DFT results

Nb4Ni2N in Fd-3m | r2SCAN | superconducting temperature at other mu star (0.10): 0.31 K | superconducting temperature at other mu star (0.16): 0.00 K